Calculated properties

compound & symmetry & functional & result \\
\hline
SrAgAl & No. 62 & r²SCAN & cell volume (Z = 4) 296.2 Å³ \\
BaIn4Ga3 & P4/mmm & r²SCAN & cell volume 204.9 Å³; number of atoms in the cell 8 \\
PbIBr & Pnma & PBE & cell volume (Z = 4) 556.3 Å³ \\
B1 YTe & - & optPBE-vdW & cell volume 237.5 Å³; number of formula units Z 4 \\